According to SCAN, SiSn (P3m1) has a unit cell volume of 161.6 Å³ and a number of formula units Z of 3.
According to r2SCAN meta-GGA, Zn2ZrCd (P4/mmm, #123) has a unit cell volume of 71.60 Å³, a number of atoms in the cell of 4 and a volume per atom of 17.90 Å³.